Computed values

At the GGA-PBEsol level, anatase titania (I41/amd) shows a conventional cell volume of 136.5 Å³ and a number of atoms in the cell of 12.